- Sb2.571Bi1.429GeTe7 in P-3m1, configurationally random alloy: HSE06 gaps to the conduction edge at other points (L) 0.86 eV, gaps to the conduction edge at other points (near k = (0.34, 0, 0.32)) 0.92 eV, gaps to the conduction edge at other points (near k = (0, 0.15, 0.13)) 1.01 eV